At the HSE06 hybrid DFT level, La4Hf3O12 (space group P-1) shows a total magnetic moment per formula unit of 0.00 μB.
At the HSE06 hybrid DFT level, NiMnO3 (space group C2/m) shows a magnetic moment per formula unit of 3.0 μB.
At the r²SCAN+U level, Li4Fe3CrO8 (space group R-3m) shows a total spin moment of 12.0 μB per formula unit.
According to r²SCAN+rVV10, La2NiIrSi6 (space group P4mm) has a net moment of 0.00 μB/formula unit.
According to vdW-DF2, Ag2NiGeS4 (space group I-4) (remark: another spin order may be lower) has a magnetic moment of 1.99 μB per formula unit.
At the HSE06 hybrid DFT level, ZnBeGe2N4 (space group Pc) shows a net magnetic moment of 0.00 μB/formula unit.
At the r2SCAN meta-GGA level, Sc5Pd2H6 (space group I4/mmm) shows a net magnetic moment of 0.00 μB per formula unit.
According to r2SCAN meta-GGA, Li2HF (space group R-3m) has a total spin moment of 0.00 μB/formula unit.
At the DFT (PBEsol) level, CuAu-type NiPt shows a magnetic moment of 1.10 μB per formula unit.
At the PBE+U level, Gd3CoGe2 (space group Pnma) shows a magnetic moment per formula unit of 21.4 μB.
At the r²SCAN+rVV10 level, Hg2Zn2Te3S (space group C2) shows a magnetic moment of 0.00 μB per formula unit.
According to r²SCAN+rVV10, lead metastannate (PbSnO3) (space group R3c) has a total magnetic moment per formula unit of 0.00 μB.
According to r2SCAN meta-GGA, Ti4AlSiC2 (space group P-6m2) has a net magnetic moment of 0.00 μB per formula unit.
According to r2SCAN meta-GGA, CuVO3 (space group R3c) has a net magnetic moment of 0.00 μB/formula unit.
According to DFT (PBE), TiNbCSe (space group Pnma) has a total magnetic moment of 0.00 μB/formula unit.
At the SOGGA level, Ca2MnN2 (space group C2/m) (remark: not the ground state) shows a net moment per formula unit of 0.99 μB.
At the r2SCAN meta-GGA level, K3MnCo2F9 (space group P63/mmc) (remark: another spin order may be lower) shows a net magnetic moment of 10.99 μB/formula unit.
According to r2SCAN meta-GGA, Fe2Co2PtNi (space group Amm2) (remark: another spin order may be lower) has a net magnetic moment of 10.41 μB per formula unit.
According to PBE+D3(BJ), BiVS4 (space group P-6m2) (remark: another spin order may be lower) has a magnetic moment of 0.80 μB per formula unit.
According to r2SCAN meta-GGA, TiMo2C2 (space group C2/c) has a magnetic moment per formula unit of 0.00 μB.
According to r2SCAN meta-GGA, CoNiSi4 (space group I41/amd) has a total spin moment of 0.00 μB per formula unit.
According to r2SCAN meta-GGA, K4CO4 (space group C2/c) has a total magnetic moment per formula unit of 0.00 μB.
According to DFT (PBEsol), KNaEuNbO5 (space group P4/nmm) (remark: other calculations of this phase find no net moment) has a net moment of 6.00 μB/formula unit.
According to r2SCAN meta-GGA, Na2MgTiS4 (space group P2) has a magnetic moment of 0.00 μB per formula unit.